At the DFT-r2SCAN level, molybdenum indium boride (Mo₅InB₅) (space group #63) shows a net moment of 0.00 μB/formula unit.
According to DFT-r2SCAN, lanthanum oxide (La₃O₄) (space group #164) has a net magnetic moment of 0.00 μB/formula unit.
At the PBE+U level, barium iron vanadium oxide (Ba₅Fe₂V₃O₁₄) (space group #164) (remark: another spin order may be lower) shows a net magnetic moment of 9.00 μB per formula unit.
According to DFT-r2SCAN, lutetium niobium boride (LuNb₂B₄) (space group #71) has a total spin moment per formula unit of 0.00 μB.
At the r2SCANh level, Al₈Cu₁₆In₇S₁₆SbSe₁₆ (space group #1) shows a magnetic moment of 0.00 μB per formula unit.
According to DFT-r2SCAN, barium copper arsenide (BaCu₈As₄) (space group #87) has a net magnetic moment per formula unit of 0.00 μB.
At the r2SCAN+D4 level, AsBr₂Hf₄N₄ (space group #160) shows a total spin moment per formula unit of 0.00 μB.
At the r2SCAN+U level, gallium titanium oxide (Ga₃TiO₆) (space group #63) shows a total magnetic moment of 0.00 μB/formula unit.
According to DFT (LDA), rutile CrO₂ (space group #136) has a magnetic moment per formula unit of 2.00 μB.
According to r2SCAN+rVV10, barium zinc phosphide (Ba₂ZnP₂) (space group #72) has a magnetic moment of 0.00 μB/formula unit.
According to SCAN+rVV10, sodium molybdenum fluoride (NaMoF₆) (space group #225) has a net moment of 1.00 μB per formula unit.
According to DFT-r2SCAN, VB3O7 (space group P1) has a magnetic moment of 0.00 μB/formula unit.
According to DFT-HSE06, stannite Cu2ZnSiTe4 (space group I-42m) has a total magnetic moment of 0.00 μB/formula unit.
According to DFT-r2SCAN, cobalt nickel boride (Co₁₃Ni₁₀B₆) (space group #225) has a magnetic moment of 23.11 μB/formula unit.
At the r2SCAN+rVV10 level, cesium lithium ruthenium chloride (CsLiRuCl₆) (space group #149) shows a magnetic moment of 2.00 μB per formula unit.
At the DFT-r2SCAN level, hafnium nickel antimonide (Hf₃Ni₃Sb₄) (space group #220) shows a total magnetic moment per formula unit of 0.00 μB.
According to optB86b-vdW, Sb4Se3SI4 (space group Pm) has a total magnetic moment per formula unit of 0.00 μB.
At the DFT-r2SCAN level, barium cobalt aluminum silicide (BaCoAl₄Si₂) (space group #123) shows a net magnetic moment of 0.00 μB per formula unit.
According to r2SCAN+rVV10, nickel cadmium germanide (Ni₂Cd₃Ge) (space group #227) has a total magnetic moment of 0.00 μB per formula unit.
According to DFT-r2SCAN, francium osmium fluoride (Fr₃OsF₇) (space group #127) has a total magnetic moment of 2.00 μB/formula unit.
At the r2SCAN+U level, Na3Fe5O9 (space group P21) shows a magnetic moment of 0.00 μB per formula unit.
At the WC level, PrScAgZn (space group P4mm) (remark: another spin order may be lower) shows a total spin moment of 2.50 μB per formula unit.
At the DFT-r2SCAN level, skutterudite Sn3Ir2Se3 (space group R-3) shows a magnetic moment of 0.00 μB per formula unit.
At the DFT-r2SCAN level, zirconium tantalum carbide (ZrTa₅C₆) (space group #12) shows a net magnetic moment per formula unit of 0.00 μB.